formula, theory, cell volume (16 atoms) [Å³]
bromide of Millon's base (Hg₂NBr), r²SCAN+rVV10, 429.0